DFT results

With r2SCAN, we obtain for InCuLa2S5 (Cmc21, no. 36) a C11 of 150 GPa, a C12 of 60.5 GPa, a C13 of 52.8 GPa, a C22 of 153 GPa, a C23 of 55.6 GPa and a C33 of 122 GPa.
Calculations on Ca2Ga3Sn (Cm) with r2SCAN yield a C11 of 76.7 GPa, a C12 of 37.4 GPa, a C13 of 28.4 GPa, a C22 of 89.0 GPa, a C23 of 35.9 GPa and a C33 of 95.8 GPa.
With r2SCAN, we obtain for AlAuPtPd (P4mm, no. 99) a C11 of 256 GPa, a C12 of 137 GPa, a C13 of 156 GPa, a C33 of 220 GPa, a C44 of 60.9 GPa and a C66 of 47.5 GPa.
With r2SCAN, we obtain for Ga3InPt4Ba2 (P-4m2, no. 115) a C11 of 125 GPa, a C12 of 66.2 GPa, a C13 of 78.3 GPa, a C33 of 121 GPa, a C44 of 28.8 GPa and a C66 of 3.3 GPa.